DFT (r2SCAN) predicts that Ti4Ta4CrMo intermetallic (P-1, triclinic) has a cell volume V (10 atoms) of 166.6 Å³.
hybrid DFT (HSE06) predicts that B2 CoFe (Pm-3m) has a cell volume V (2 atoms) of 23.59 Å³.
WC gives Ba2TaSnO6 (P4/mmm) a cell volume V of 144.2 Å³ and a number of atoms in the cell of 10.
SCAN predicts that wurtzite GaN (P63mc) has a cell volume V of 45.57 Å³, a number of atoms in the cell of 4 and a volume per atom of 11.39 Å³.